First-principles data

SrV6O11 (No. 11) by HSE06 hybrid DFT → largest unsigned sphere-projected magnetic moment among vanadium sites 1.45 μB
TaMo2Te4Se2 (No. 160) by HSE06 hybrid DFT → largest unsigned sphere-projected magnetic moment among tantalum sites 0.48 μB
NaMgMn2O4 (No. 2) by HSE06 hybrid DFT → largest unsigned sphere-projected magnetic moment among manganese sites 4.24 μB
AgGa3(BO3)4 (No. 155) by HSE06 hybrid DFT → largest unsigned sphere-projected magnetic moment among silver sites 0.59 μB, largest unsigned sphere-projected magnetic moment among oxygen sites 0.16 μB
Cu6PaO8Cl (No. 225) by HSE06 hybrid DFT → largest unsigned sphere-projected magnetic moment among copper sites 0.72 μB
Na6FeF8 (Immm) by HSE06 hybrid DFT → largest unsigned sphere-projected magnetic moment among iron sites 3.48 μB
Sr2RhN2 (No. 139) by HSE06 hybrid DFT → largest unsigned sphere-projected magnetic moment among rhodium sites 0.49 μB
BaAlIrO6 (P312) by HSE06 hybrid DFT → largest unsigned sphere-projected magnetic moment among iridium sites 0.73 μB, largest unsigned sphere-projected magnetic moment among oxygen sites 0.19 μB
LiMnScCl6 (No. 163) by HSE06 hybrid DFT → largest unsigned sphere-projected magnetic moment among manganese sites 4.54 μB
SrIrF6 (R-3) by HSE06 hybrid DFT → largest unsigned sphere-projected magnetic moment among iridium sites 0.55 μB
RbCaRu2O8 (No. 164) by HSE06 hybrid DFT → largest unsigned sphere-projected magnetic moment among ruthenium sites 0.61 μB, largest unsigned sphere-projected magnetic moment among oxygen sites 0.16 μB
Ni2V2O7 (No. 14) by HSE06 hybrid DFT → largest unsigned sphere-projected magnetic moment among nickel sites 1.71 μB